Computed values

PET-OMat-S (machine-learned potential) predicts that Ni<sub>2</sub>MnCa<sub>2</sub> (C2/m) has a volume of the unit cell of 193.7 Å³ and a number of atoms in the cell of 10.